formula & symmetry & functional & non-SOC r2SCAN band gap [eV] \\
\hline
AuF6H & C2, monoclinic & r²SCAN & 1.94 \\
Rb3KMg2H8 & P-3m1 & r²SCAN & 4.37 \\
ordered Cs0.2K0.8Cl & Immm, orthorhombic & r²SCAN & 5.62 \\
Bi2InO4Cl & P4/mmm & r²SCAN & 2.01 \\
Cl3CuGaI & P1, triclinic & r²SCAN & 2.38 \\
Cd2O4RaRb2 & C2/m, monoclinic & r²SCAN & 1.59 \\
C4H3BF2LiNO4 & Pnma, orthorhombic & r²SCAN & 4.32 \\
CuS3SbSr & Pbam, orthorhombic & r²SCAN & 1.27 \\
Mg2P2Se6 & R-3 & r²SCAN & 2.46 \\
La4O8Si & Pnma, orthorhombic & r²SCAN & 4.54 \\
CuPS4 & C2/c, monoclinic & r²SCAN & 0.97 \\
AgBaTe3Y & C2/m, monoclinic & r²SCAN & 0.84 \\